{"compound": "lanthanum rhodate", "space_group": "Cmcm, no. 63", "method": "HSE06", "unit cell volume (Z = 4) [Å³]": 243.4}
{"compound": "ScTiRe4", "space_group": "F-43m, no. 216", "method": "MS1", "unit cell volume (Z = 4) [Å³]": 394.0}
{"compound": "WO2", "space_group": "P21/c", "method": "PBEsol", "unit cell volume [Å³]": 119.1, "number of atoms in the cell": 12, "volume per atom [Å³]": 9.922}
{"compound": "Li2InCd", "space_group": "Fm-3m, no. 225", "method": "r2SCAN", "unit cell volume [Å³]": 293.5, "number of formula units Z": 4, "volume per atom [Å³]": 18.34}
{"compound": "BaLuP2O8", "space_group": "P-3m1, no. 164", "method": "r2SCAN+SOC", "unit cell volume [Å³]": 187.6, "number of atoms in the cell": 12, "volume per atom [Å³]": 15.64}
{"compound": "KSr2AsO", "space_group": "P4/mmm, no. 123", "method": "rMS-RPBEl", "unit cell volume (5 atoms) [Å³]": 132.2}
{"compound": "K3LiAu8", "space_group": "R3m, no. 160", "method": "r2SCAN", "unit cell volume (hexagonal axes) [Å³]": 777.6, "number of atoms in the cell": 36}
{"compound": "Ba2Sr2Ti3GeO12", "space_group": "Pn-3m, no. 224", "method": "r2SCAN", "unit cell volume [Å³]": 486.0, "number of atoms in the cell": 40}
{"compound": "BSbO4", "space_group": "I-4", "method": "r2SCAN", "unit cell volume [Å³]": 157.7, "number of formula units Z": 2}
{"compound": "WMo3Se8", "space_group": "Pmm2, no. 25", "method": "optB88-vdW", "unit cell volume (12 atoms) [Å³]": 257.1, "volume per atom [Å³]": 21.43}
{"compound": "spinel ZnGa2O4", "space_group": "Fd-3m", "method": "PET-MAD-S 1.6 (machine-learned potential)", "unit cell volume (56 atoms) [Å³]": 577.8, "volume per atom [Å³]": 10.32}
{"compound": "InGa3Se3S", "space_group": "P3m1, no. 156", "method": "SevenNet-l3i5+D3(BJ) (machine-learned potential)", "unit cell volume [Å³]": 201.0, "number of formula units Z": 1, "volume per atom [Å³]": 25.12}